DFT results

Within r2SCAN meta-GGA, Nb₂Mo₄Zn₃C₃ (C2/c) is found to have a number of electrons in occupied 2p states per C atom of 3.1 and a centroid of the occupied C 2p PDOS (E_F = 0) of -5.46 eV.
Sb₄Te₃ (R3̄m) was studied in HSE06+SOC, where its undoped thermopower at 300 K with ∇T along a equals 55 μV K⁻¹, its undoped thermopower at 600 K with ∇T along a equals 50 μV K⁻¹ and its undoped thermopower at 900 K with ∇T along a equals 14 μV K⁻¹.
Cu₅ZnGe (C2/c) was studied in r2SCAN meta-GGA, where its ω_p equals 6.33 eV, its rms band velocity at the Fermi level equals 8.62 ×10⁵ m/s, its figure of merit ρ_0λ equals 11.0 ×10⁻¹⁶ Ω m², its smallest principal plasma frequency equals 5.94 eV, its maximum plasma energy ħω_p equals 6.63 eV and its product of bulk resistivity and mean free path (ρ_0λ) along the optimal axis equals 10.3 ×10⁻¹⁶ Ω m².
MnTiF₆ (Fm3̄m) was studied in r²SCAN+U, where its net magnetization equals 0.0 μB per atom.